Simulation summary

1. Na$_2$LaReN$_4$ (Pmn2$_1$): r2SCAN meta-GGA electron effective mass 2.40 m_0
2. CuCrV$_4$O$_{12}$ (C2): r2SCAN+U electron effective mass 7.60 m_0
3. Tl$_2$SrPu$_3$O$_{12}$ (C2/m): r2SCAN meta-GGA electron effective mass 9.70 m_0
4. NiCr$_2$TiO$_6$ (R3): r2SCAN+U electron effective mass 6.20 m_0
5. Cs$_3$Li$_2$PuCl$_9$ (P$\bar{3}$m1): r2SCAN+rVV10 electron effective mass 37.00 m_0
6. K2AgAuSe2 (C2/m): HSE06 hybrid DFT (remark: doubtful: the result may have an error that comes from the set-up or the analysis) electron effective mass 0.60 m_0
7. GaN (R3m), on the lattice of AlN: MVS electron effective mass 0.22 m_0 [lab value: unstrained GaN (phase not stated): electron mass 0.2 m_e (isotropic, conduction band minimum)]
8. CmTe$_2$O$_5$Br (I4/mmm): r2SCAN+rVV10 electron effective mass 0.71 m_0
9. SmErIn$_2$Se$_4$ (P2/m): r2SCAN+rVV10 electron effective mass 0.69 m_0
10. CaSiP$_2$ (C2/c): r2SCAN meta-GGA electron effective mass 0.45 m_0
11. URb2Cl5F (No. 8): r2SCAN+U electron effective mass 22.00 m_0
12. Lu11Y5O24 (P1): r2SCAN meta-GGA electron effective mass 0.49 m_0